{"formula": "Ca1 Cr2 Se4", "sg": "P2/m, #10", "case": "temp. 300 K", "xc": "r²SCAN", "median group velocity vg of the heat carriers in the direction of maximum thermal conductivity [km/s]": 1.8, "median τph (heat carriers, highest-κ direction) [ps]": 11}
{"formula": "Br1 Cs3 F2", "sg": "P-3m1, #164", "case": "-1.5% (10-10) biaxial strain", "xc": "GGA-PBEsol", "strain-induced change in total energy [meV/atom]": 1.243, "average in-plane stress (tensile positive) [GPa]": -0.422}